{"compound": "cubic LaPb3(100) on top of eulytite-type Bi4Ge3O12(100)", "method": "r²SCAN+rVV10", "minimum interfacial distance [Å]": 2.32, "interface dipole (ID) [eV]": -0.72}
{"compound": "Ti2Pd2AlSb", "space_group": "I-42d, tetragonal", "system": "Vac_Sb center", "method": "r²SCAN with HSE06 band edges", "unpaired-electron count n_unp at a net charge of +1": 0.00, "unpaired-electron count n_unp at a net charge of 0": 1, "unpaired-electron count n_unp at a net charge of -1": 2, "unpaired-electron count n_unp at a net charge of -2": 3}
{"compound": "RuBeSi", "space_group": "I4mm", "method": "DFT (r2SCAN)", "K_0 [GPa]": 229}
{"compound": "pyrite-type magnesium ditelluride", "system": "I_Te center", "method": "hybrid DFT (HSE06)", "transition level ε(0/1+) measured from the VBM [eV]": 0.51, "transition level ε(0/1+) measured down from the CBM [eV]": 1.31, "transition level ε(1-/0) measured from the VBM [eV]": 1.09, "transition level ε(1-/0) measured down from the CBM [eV]": 0.73}
{"compound": "cubic RuAl(110) on top of hexagonal MoSe2(0001)", "method": "r²SCAN+rVV10", "remark": "this method failed a lab check: work of separation", "W_sep [J/m²]": 1.24}
{"compound": "Hf3NiRhPdAl3", "space_group": "P-6, hexagonal", "method": "DFT (r2SCAN)", "Pd quadrupolar coupling constant C_Q (absolute value) [MHz]": 240, "frequency of the uppermost Pd NQR line [MHz]": 71.9, "electric field gradient V_zz at Al [×10²¹ V/m²]": 1.01, "(V_xx − V_yy)/V_zz at the Al site": 0.66, "Al quadrupolar coupling constant C_Q (absolute value) [MHz]": 3.56, "frequency of the uppermost Al NQR line [MHz]": 0.998}
{"compound": "Ca3Pd8In", "space_group": "R3m, rhombohedral", "method": "DFT (r2SCAN)", "ρ × λ (worst axis) [×10⁻¹⁶ Ω m²]": 26.4}
{"compound": "Ra2AsI", "space_group": "R-3m, rhombohedral", "system": "-1% [11-20] uniaxial strain", "method": "DD-r²SCANH", "calculated bandgap [eV]": 2.42}
{"compound": "C12H16O2", "space_group": "P21/c, monoclinic", "method": "r²SCAN+rVV10", "formation energy relative to the convex hull [meV/atom]": 147, "cohesive energy [eV/atom]": 4.71, "mass per unit volume [g/cm^3]": 1.39}
{"compound": "Ca2Zn(BO3)2", "space_group": "C2/m, monoclinic", "method": "r²SCAN shifted to the HSE06 gap", "refractive index in the long-wavelength limit": 1.76, "optical permittivity ε_opt": 3.08, "refractive index at 589 nm": 1.77, "long-wavelength birefringence": 0.061, "Δn(589 nm)": 0.063, "V_d": 62}
{"compound": "SrNi2F8", "space_group": "C2, monoclinic", "system": "temperature: 600 K", "method": "r²SCAN+U", "lattice thermal conductivity κ_L [W/m·K]": 1.3, "lattice thermal conductivity κ_l in the absence of isotopic disorder [W/m·K]": 1.3, "lattice thermal conductivity of a polycrystal with 100 nm grains [W/m·K]": 1.2, "lattice heat diffusivity [mm²/s]": 0.42, "constant-volume volumetric heat capacity ρc_v [MJ/(m³ K)]": 3.07, "specific-heat-weighted anharmonic phonon linewidth in percent of frequency": 7.5}
{"compound": "NiAu6Zn3", "space_group": "P21/m, monoclinic", "method": "DFT (r2SCAN)", "electric field gradient V_zz at Ni [×10²¹ V/m²]": 1.00, "(V_xx − V_yy)/V_zz at the Ni site": 0.93, "Ni quadrupolar coupling constant C_Q (absolute value) [MHz]": 3.94, "frequency of the uppermost Ni NQR line [MHz]": 2.23}
{"compound": "antifluorite K2PtCl6", "space_group": "Fm-3m", "system": "Ba on K's site", "method": "r²SCAN+rVV10 with HSE06 band edges", "remark": "further charges may be stable", "0–0 transition energy for hole capture starting from charge state 0 [eV]": 2.15, "lattice relaxation energy for hole capture by the 0 charge state [eV]": 0.94, "⟨ħω⟩ (h⁺ capture, initial q = 0) [meV]": 27, "Huang–Rhys factor (lower bound) for hole capture in the 0 charge state": 35.1, "classical activation barrier to radiationless hole capture at a centre of charge 0 [eV]": 0.40, "vertical emission energy for radiative hole capture by the 0 state [eV]": 1.22}
{"compound": "La2TaRh3As4", "space_group": "P-4m2, tetragonal", "method": "DFT (r2SCAN)", "ρ × λ (worst axis) [×10⁻¹⁶ Ω m²]": 104, "transport spin polarization P_t [%]": 1}
{"compound": "MnCu5", "space_group": "C2/m, monoclinic", "method": "r²SCAN with spin–orbit coupling", "spin magnetization μ₀M [T]": 0.66}
{"compound": "Nb4WSe10", "space_group": "R3m, rhombohedral", "system": "+3% biaxial strain parallel to (0001)", "method": "SG4", "N(E) within ~0.4 eV of E_F [states/eV per atom]": 0.629}
{"compound": "K2TiN2", "space_group": "P-3m1, trigonal", "method": "GAM", "average volume per atom [Å3/atom]": 18.8}
{"compound": "Zn3MnFe8O16", "space_group": "P-4m2, tetragonal", "method": "r²SCAN+U", "average on-site force constant of Zn [N/m]": 156, "average on-site force constant of Mn [N/m]": 184, "average on-site force constant of Fe [N/m]": 245, "average on-site force constant of O [N/m]": 197}
{"compound": "GdCoSi", "space_group": "P4/nmm, tetragonal", "method": "DFT (r2SCAN)", "ω_p [eV]": 2.85, "rms band velocity at the Fermi level [×10⁵ m/s]": 3.20, "ρλ [×10⁻¹⁶ Ω m²]": 20.8, "minimum plasma frequency [eV]": 1.92, "ħω_p (max) [eV]": 3.21, "ρλ product along the best axis [×10⁻¹⁶ Ω m²]": 16.6}
{"compound": "ScIn2F5", "space_group": "C2/c, monoclinic", "method": "DFT (r2SCAN)", "density of states effective mass for electrons [m_0]": 0.89, "N_c at 300 K [cm^-3]": 2.1e+19, "splitting between the lowest and second-lowest conduction bands [eV]": 0.65, "hole effective mass m_p* [m_0]": 0.79, "valence band DOS mass [m_0]": 1.7, "effective valence band density of states (300 K) [cm^-3]": 5.8e+19}
{"compound": "KNi(SeO4)2", "space_group": "P-1, triclinic", "method": "hybrid DFT (HSE06)", "calculated bandgap [eV]": 2.26}
{"compound": "Bi2AsS2", "space_group": "C2/m, monoclinic", "system": "Br_S center, 4i position, fractional coordinates 0.47, 0, 0.76", "method": "hybrid DFT (HSE06)", "transition level ε(0/1+) measured from the VBM [eV]": 0.68, "transition level ε(0/1+) measured down from the CBM [eV]": 0.00}
{"compound": "Hf3Ti2Sb3", "space_group": "P63/mcm, hexagonal", "method": "DFT (r2SCAN)", "imaginary part of the interband dielectric function at 0.5 eV": 58, "imaginary part of the interband dielectric function at 0.75 eV": 39, "imaginary part of the interband dielectric function at 1 eV": 32, "imaginary part of the interband dielectric function at 1.25 eV": 28, "imaginary part of the interband dielectric function at 1.5 eV": 22, "imaginary part of the interband dielectric function at 2 eV": 18}
{"compound": "Pd4Te3Br4", "space_group": "P-1, triclinic", "method": "r²SCAN+rVV10", "total magnetic moment per atom [μB per atom]": 0.00}